According to PBEsol, CaAu2AgAl2 [P-3m1] has a unit cell volume (Z = 1) of 114.3 Å³.
According to MACE-MPA-0 (machine-learned potential), Z phase (NbCrN) has a unit cell volume of 67.97 Å³ and a number of formula units Z of 2.
According to r2SCAN+U, tetragonal CuMg12Ni4ScO18 [P4/nmm] has a unit cell volume (72 atoms) of 681.1 Å³.
At the r2SCAN level, rhombohedral TiTaC2 [R-3m] shows a unit cell volume (hexagonal axes, Z = 3) of 127.7 Å³.
At the PET-OMat-S (machine-learned potential) level, Hg3Mg2Zn2Se7 [P1] shows a unit cell volume (14 atoms) of 384.4 Å³.
At the vdW-DF-cx level, monoclinic ordered W0.75Mo0.25Te2 [Pm] shows a unit cell volume (12 atoms) of 305.7 Å³.
At the PET-OMat-S+D3(BJ) (machine-learned potential) level, rhombohedral Hg7S2Se2Te3 [R3m] shows a unit cell volume (hexagonal axes) of 1295 Å³, a number of formula units Z of 3 and a volume per atom of 30.84 Å³.
According to r2SCAN+rVV10, monoclinic PtMnTe4 [P2/m] (remark: not the ground state) has a unit cell volume of 154.8 Å³, a number of formula units Z of 1 and a volume per atom of 25.80 Å³.
According to r2SCAN, Sr2Ca2Pd [P4/mmm] has a unit cell volume (Z = 1) of 201.8 Å³ and a volume per atom of 40.35 Å³.
At the r2SCAN level, orthorhombic FeCo7 [Immm] shows a unit cell volume of 177.1 Å³ and a number of formula units Z of 2.
At the HSE06 level, monoclinic Fr2PI3Br2 [Cm] shows a unit cell volume of 778.9 Å³, a number of formula units Z of 2 and a volume per atom of 48.68 Å³.
According to rVV10, Sn2TeSe4S2 [C2] has a unit cell volume of 478.5 Å³ and a number of formula units Z of 2.
At the MS-B86bl level, rhombohedral LaScO2 [R-3m] shows a unit cell volume (hexagonal axes) of 237.1 Å³ and a number of atoms in the cell of 12.
According to r2SCAN, cubic Hg3CdS4 [P-43m] has a unit cell volume of 207.8 Å³ and a number of formula units Z of 1.
According to LDA+U, La2O2Cl5 [Cmmm] has a unit cell volume (18 atoms) of 841.3 Å³.
According to r2SCAN, monoclinic Ti2Ga2N [Cm] has a unit cell volume (150 atoms) of 2026 Å³ and a volume per atom of 13.51 Å³.